{"formula": "TiTaVSi6", "sg": "P2", "xc": "DFT (r2SCAN)", "unit cell volume [Å³]": 123.0, "number of atoms in the cell": 9, "volume per atom [Å³]": 13.67}
{"formula": "zinc gallium selenide", "sg": "Fd-3m", "xc": "DFT (PBEsol)", "unit cell volume [Å³]": 1209, "number of atoms in the cell": 56}
{"formula": "Zr6C2O", "sg": "P-31m", "xc": "optB88-vdW", "unit cell volume (Z = 1) [Å³]": 151.0}
{"formula": "HfTa2TiN2", "sg": "Pm", "xc": "r²SCAN+SOC", "unit cell volume [Å³]": 80.55, "number of formula units Z": 1}
{"formula": "MnTi7O16", "sg": "P2/m", "xc": "DFT (r2SCAN)", "unit cell volume [Å³]": 246.0, "number of formula units Z": 1}
{"formula": "NaFePd2O6", "sg": "P21/m", "xc": "r²SCAN+U", "unit cell volume (Z = 2) [Å³]": 259.6}
{"formula": "indium", "sg": "I4/mmm", "xc": "DFT (PBEsol)", "unit cell volume [Å³]": 51.18, "number of atoms in the cell": 2}
{"formula": "CdAlBiTe", "sg": "R3m", "xc": "r²SCAN+rVV10", "unit cell volume (hexagonal axes) [Å³]": 396.5, "number of formula units Z": 3}
{"formula": "K2Ba2W3O12", "sg": "P1", "xc": "DFT (LDA)", "unit cell volume (19 atoms) [Å³]": 358.9}
{"formula": "YMgRhPd", "sg": "F-43m", "xc": "DFT (r2SCAN)", "unit cell volume [Å³]": 289.8, "number of formula units Z": 4, "volume per atom [Å³]": 18.11}
{"formula": "YTiCu", "sg": "P4/nmm", "xc": "MACE-MPA-0 (machine-learned potential)", "unit cell volume [Å³]": 125.2, "number of atoms in the cell": 6, "volume per atom [Å³]": 20.87}
{"formula": "Mg2Cd2Se3Te", "sg": "Cm", "xc": "DFT (r2SCAN)", "unit cell volume (16 atoms) [Å³]": 372.9}
{"formula": "Ba4SbCl5", "sg": "Immm", "xc": "PBEsol0+SOC", "unit cell volume (20 atoms) [Å³]": 735.4}
{"formula": "Nb4GaO8", "sg": "F-43m", "xc": "TM", "unit cell volume (52 atoms) [Å³]": 618.9, "volume per atom [Å³]": 11.90}
{"formula": "RbSr10SnSb9", "sg": "Iba2", "xc": "r²SCANh", "unit cell volume (84 atoms) [Å³]": 2949}
{"formula": "LiTiRhSi", "sg": "F-43m", "xc": "DFT (r2SCAN)", "unit cell volume [Å³]": 209.1, "number of atoms in the cell": 16}
{"formula": "indium arsenide", "sg": "P63/mmc", "xc": "DFT (r2SCAN)", "unit cell volume (4 atoms) [Å³]": 93.29}
{"formula": "Co5N", "sg": "I4/m", "xc": "DFT (r2SCAN)", "unit cell volume [Å³]": 121.1, "number of formula units Z": 2}
{"formula": "manganese selenide", "sg": "P4/nmm", "xc": "hybrid DFT (HSE06)", "unit cell volume (Z = 2) [Å³]": 109.2}
{"formula": "HfBi", "sg": "P63/mmc", "xc": "DFT (r2SCAN)", "unit cell volume [Å³]": 208.4, "number of atoms in the cell": 8}
{"formula": "Ta3NbWMo3", "sg": "Cmm2", "xc": "DFT (PBE)", "unit cell volume [Å³]": 269.9, "number of formula units Z": 2}
{"formula": "potassium tetrafluorocuprate(II)", "sg": "C2/m", "xc": "SevenNet-l3i5 (machine-learned potential)", "unit cell volume (Z = 2) [Å³]": 219.8, "volume per atom [Å³]": 15.70}
{"formula": "Ge6SnSe8", "sg": "R-3", "xc": "rev-vdW-DF2", "unit cell volume (hexagonal axes, Z = 3) [Å³]": 1161}
{"formula": "CaIr2Pb7", "sg": "I4/mmm", "xc": "PET-OMat-S (machine-learned potential)", "unit cell volume (Z = 2) [Å³]": 538.8}